Calculated properties

ordered Zn3Sb0.5As1.5 (No. 206)
functional: HSE06+D3
HSE06 bulk modulus: 64 GPa
HSE06 shear modulus G: 32 GPa
Young's modulus calculated with HSE06: 82 GPa
B/G: 2.01
G_min: 22.5 GPa